As2Se3 (space group P-3m1, no. 164), sheet, N = 2 layers / HSE06+D3 / electron band mass: 0.11 m_0
LaIr2GaGe (space group P4/nmm, no. 129) / r²SCAN / Ge 4p PDOS per atom integrated over occupied states: 2.8 / normalized first moment of the occupied Ge 4p projected density of states about EF: -4.15 eV
LaY3O6 (space group Ia-3) / r²SCAN / most intense Raman peak: 360 cm⁻¹ / percentage of the total Raman spectral area in the strongest line: 64 / absolute Raman efficiency of the dominant peak: 170 ×10⁻⁹ per cm per sr / Raman efficiency (total): 270 ×10⁻⁹ per cm per sr / ⟨ε∞⟩: 3.83
FrVMo2O8 (space group P-3m1) / HSE06 / computed direct gap Eg^dir: 2.67 eV / bandgap calculated with spin–orbit coupling (SOC): 2.58 eV
AgCrF4 (space group P2_1/c, no. 14) / r²SCAN+U and HSE06 / ν of the strongest IR band: 558 cm⁻¹ / absolute infrared intensity of the most intense band: 567 km/mol / combined IR intensity of all vibrational modes: 1812 km/mol / maximum polar-mode LO frequency ωLO: 672 cm⁻¹
Ti8AlC4 (space group I4/m) / r²SCAN+DMFT at 600 K with a fixed double counting / magnetic-ion contribution to the states at the poorer edge of the DMFT gap (0 if there is no gap or a wide band sets it): 0.00 %
RbMg2Cl5 (space group Cmcm, no. 63) / r²SCAN+rVV10 / effective hole mass along the crystallographic c axis: 0.57 m_0 / hole eff. mass (a direction): 27 m_0
Sb2S2.688Se0.312 (space group Pnma, no. 62), random alloy / r²SCAN+rVV10 / enthalpy of formation: -0.31 eV/atom
Co2Rh3Pt4 (space group C2/m) / r²SCAN / enthalpy of formation: -0.07 eV/atom
Zr2N2S (space group P-3m1) / r²SCAN / enthalpy of formation: -1.97 eV/atom
amorphous Ta0.57Ti0.43O2.285 / r²SCAN+rVV10 (remark: a learned potential made the glass) / dens.: 6.308 g/cm³ / elastic modulus (E): 95.873 GPa / mean coordination of the cations: 5.622 / mean bond distance: 1.942 Å / formation energy per atom (E_form): -3.120 eV/atom
Ni3Sn-type Ti3In, Cu_In defect, doped with 25% copper / r²SCAN+SOC / near-Fermi-level density of states (DOS, window half-width ≈ 0.4 eV): 1.267 states/eV per atom
CaMg(AsO4)F (space group C2/c, no. 15), V_O defect, frac. coords [0.18, 0.44, 0.92], Wyckoff symbol 8f / r²SCAN with HSE06 band edges (remark: further charges may be stable) / (2+/0) defect level above the top of the valence band: 2.68 eV / (2+/0) defect level below the bottom of the conduction band: 3.63 eV
RbPdRu2O8 (space group C2/m, no. 12) / r²SCAN / electron band mass: 2.10 m_0
C8H8Cu2N8 (space group P2_1/c, no. 14), V_H defect, 4e site (0.07, 0.01, 0.85) / HSE06 (remark: further charges may be stable) / (0/−) defect level above the top of the valence band: 2.80 eV / (0/−) defect level below the bottom of the conduction band: 1.29 eV
Sc2MnCo3 (space group P6_3/mmc, no. 194) / r²SCAN / logarithmic derivative of the magnetic moment with respect to volume: 1.08 / bulk modulus (K): 119 GPa
SrHfP2O8 (space group P-3, no. 147) / PBEsol / directional harmonic mean hole mass ⟨1/mh*⟩⁻¹: 2.122 m_0 / median energy of optical transitions: 10.64 eV
Mg2In2S2Se3 (space group P-3m1, no. 164) / MGGAC / directional harmonic mean hole mass ⟨1/mh*⟩⁻¹: 0.716 m_0
Ge2Se3 (space group R-3m, no. 166) / LDA / cell volume per atom: 20.9 Å3/atom
Sc2Hf3Fe2 (space group C2/m) / r²SCAN / cell volume per atom: 19.3 Å3/atom
B4 MgSe, +2.4% (10-10) biaxial strain, out-of-plane dimension fixed / evGW0@PBEsol / computed lowest direct band-gap energy E_dir: 4.041 eV [experiment: unstrained MgSe (zinc blende, F-43m): band gap = 4.05 eV (300 K)]
interface of In0.125Al0.8125Ga0.0625P with GaAs, (001) orientation, at the in-plane lattice constant of GaAs / HSE06 + SOC / conduction band offset of GaAs with respect to In0.125Al0.8125Ga0.0625P: 0.175 eV / valence band offset of In0.125Al0.8125Ga0.0625P with respect to GaAs: -0.817 eV / computed Eg(In0.125Al0.8125Ga0.0625P): 1.947 eV / computed Eg(GaAs): 1.304 eV
m-ZrO2, (Ga_Zr–F_O) defect complex / r²SCAN / E(d = 4.91 Å) − E(nearest pair) for q = 0 (lowest found): 0.35 eV / E(d = 5.02 Å) − E(nearest pair) for q = 0 (lowest found): 0.37 eV
Zn4Si8O17(BO3)2 (space group P1), (101) surface / r²SCAN / E_surf: 1.00 J m-2
BaMg3(P2O7)2 (space group P21/c) / r²SCAN / EFG Vzz (Ba): 6.57 ×10²¹ V/m² / EFG asymmetry parameter η at the Ba site: 0.95 / Ba NQCC (absolute value): 37.5 MHz / highest zero-field quadrupole resonance frequency of the Ba nuclei: 21.4 MHz
MnNi6Zn3 (space group P2_1/m, no. 11) / r²SCAN / EFG Vzz (Mn): -0.30 ×10²¹ V/m² / EFG asymmetry parameter η at the Mn site: 0.96 / Mn NQCC (absolute value): 2.38 MHz / highest zero-field quadrupole resonance frequency of the Mn nuclei: 0.633 MHz
BaNbSbO6 (space group P-31c, no. 163) / r²SCAN / C11: 206 GPa / C12: 109 GPa / C13: 50.0 GPa / C33: 95.1 GPa / C44: 32.1 GPa / C15: 16.0 GPa
C16H14IN5 (space group P2_1, no. 4) / r²SCAN+rVV10 / average QTAIM charge of C: 0.11 e / average QTAIM charge of H: 0.09 e / average QTAIM charge of N: -0.63 e / average QTAIM charge of I: 0.09 e
BaCdCoF6 (space group P-31c, no. 163) / r²SCAN+U / net magnetization: 0.23 T
ordered Li0.5Rb0.5NaSe (space group P4mm, no. 99) / PET-OMat-S+D3(BJ) (machine-learned potential) / enthalpy of formation: -1.00 eV/atom
Y5Al3 (space group I4/mcm, no. 140) / r²SCAN / average QTAIM charge of Y: 1.32 e / average QTAIM charge of Al: -2.19 e
Fe7Pb (space group I4/mmm) / LDA / near-Fermi-level density of states (DOS, window half-width ≈ 0.2 eV): 1.046 states/eV per atom / spin polarization P close to the Fermi level: 2.31 % / largest atomic spin magnetic moment: 2.475 μ_B / E_MCA (positive: easy axis, negative: easy plane): -0.056 meV/atom / MAE per unit volume (positive for easy-axis anisotropy): -0.760 MJ/m³ / orbital magnetic moment of the most magnetic element: 0.057 μ_B